* IrFeTaTi in No. 216: DFT (r2SCAN) absolute local spin moment on Ti including SOC 0.21 Bohr magnetons, absolute local spin moment on Fe including SOC 2.09 Bohr magnetons, absolute local spin moment on Ir including SOC 0.18 Bohr magnetons, total spin magnetization with SOC 1.64 μB per formula unit
* (0001) Nb7Mg9O24 surface in No. 146: DFT (r2SCAN) γ_surf 1.13 J/m2
* GaCuPd2 in No. 123: AM05 V/N 13.5 A^3/atom
* Ca3Zn9In2 in Immm: DFT (r2SCAN) G 30.4 GPa, E 77.9 GPa, Poisson's ratio 0.28, density ρ 5.72 g/cm³, bulk modulus B 58.5 GPa, universal anisotropic index 1.4
* Zr4Si2CN in No. 164: DFT-PBEsol density of states within about 0.2 eV of the Fermi energy 0.361 states/eV per atom, G_VRH 101.6 GPa, VRH Young's modulus 254.2 GPa, C11 273.8 GPa, C12 98.82 GPa, C13 122.6 GPa
* Fe4TaHf in No. 164: PBEsol+DMFT largest local d moment surviving at long times in the paramagnet 0.816 Bohr magnetons, maximum instantaneous local moment of a d shell 1.998 Bohr magnetons, m*/m_band 1.978
* GaBaLiAs2 in No. 12: DFT (r2SCAN) shortest Ga–As bond length 2.47 angstrom, shortest Li–As bond length 2.51 angstrom, shortest Ba–As bond length 3.23 angstrom
* CaSrTe2 in No. 166: r2SCAN + spin-orbit coupling VB split-off energy 0.86 eV, hole-band spin splitting 0.00 meV, valence-band spin-splitting strength αv 0.00 eV Å, energy separation of the spin-split conduction bands 0.00 meV, coefficient α of the linear-in-k spin splitting in the conduction band 0.00 eV Å
* (001) SnSr2S3 surface in No. 15, 7.9 Å thick film: hybrid DFT (HSE06) calculated bandgap 2.73 eV
* Au3Mg5 in No. 193: DFT (r2SCAN) lightness in the CIE L*a*b* color space 92, CIELAB red-green coordinate a* -1, b* value 4, chroma in the CIE L*a*b* colour space 4
* Co4ZrSc3 in No. 123: r2SCAN + spin-orbit coupling Co orbital moment for magnetization along the c axis 0.039 Bohr magnetons, μ_orb of Co (spins ∥ a) 0.039 Bohr magnetons
* TiHf2S6 in No. 12: r2SCAN+rVV10 shifted to the HSE06 gap refractive index extrapolated to infinite wavelength 3.02, high-frequency dielectric constant 9.14, real part of the complex refractive index at 589 nm 3.77, static electronic birefringence 0.497, refractive-index anisotropy at 589 nm 0.810, absorption threshold for vertical transitions at α = 1 μm⁻¹ 1.49 eV
* AuMg3 in No. 194: DFT (r2SCAN) plasma frequency ωp 5.69 eV, RMS Fermi velocity 9.55 ×10⁵ m/s, interconnect figure of merit ρλ 15.0 ×10⁻¹⁶ Ω m², min. plasma freq. 4.61 eV, largest principal value of ωp 6.17 eV, product of resistivity and electron mean free path along the most favourable axis 13.2 ×10⁻¹⁶ Ω m²
* 4H(b)-tantalum diselenide: vdW-DF3-opt1 density of states within about 0.4 eV of the Fermi energy 0.562 states/eV per atom
* TiLiK2As2 in No. 72: hybrid DFT (HSE06) calculated lowest direct bandgap 1.76 eV
* scheelite-type BaWO4 in I41/a, -1% biaxial strain in the (001) plane: PET-MAD-S 1.6 (machine-learned potential) V/N 16.7 A^3/atom
* VPdAu2 in P21/m: DFT (r2SCAN) shortest V–Pd bond length 2.69 angstrom, shortest V–Au bond length 2.73 angstrom, shortest Pd–Au bond length 2.79 angstrom
* Pr2Ga in Pnma: DFT (r2SCAN) reflectivity (450 nm) 57 %, reflectivity (550 nm) 57 %, reflectivity (633 nm) 56 %, reflectivity (650 nm) 56 %
* Ga5Mn6 in No. 194: DFT (r2SCAN) logarithmic derivative of the magnetic moment with respect to volume 0.78, bulk modulus B 83.0 GPa
* AgCuHgSiSe4 in I-4, interstitial Se: the study of a defect (r2SCAN, against HSE06's band edges) E_form (mid-gap Fermi level, growth conditions favoring the defect) 1.84 eV, interstitial E_f at EF = Eg/2 (elemental chemical potential) 1.37 eV
* Sr4LaFe4CrO15 in Cm: r2SCAN+U net magnetic moment μ 0.00 μB/atom
* BiCd2NaKSb in No. 8: DFT (r2SCAN) density of states within about 0.4 eV of the Fermi energy 0.086 states/eV per atom
* AuHf4PN2 in No. 187: DFT (r2SCAN) average QTAIM charge of Hf 1.81 e, average QTAIM charge of Au -1.56 e, average QTAIM charge of P -1.65 e, average QTAIM charge of N -2.01 e
* Zn4Au3Ni2 in No. 12: DFT (r2SCAN) mean ε2 over 800–2500 nm (interband only, no Drude term) 24